Simulation summary

chalcopyrite BeSnP2
functional: r²SCAN+rVV10
highest Γ-point phonon frequency without LO–TO splitting: 578 1/cm
scattering efficiency S of the strongest band at Raman shifts from 700 to 1400 cm⁻¹: 0.0 10⁻⁹ per cm and steradian
combined scattering efficiency of all Raman peaks from 700 to 1400 cm⁻¹ (longitudinal optical phonons omitted): 0.0 10⁻⁹ per cm and steradian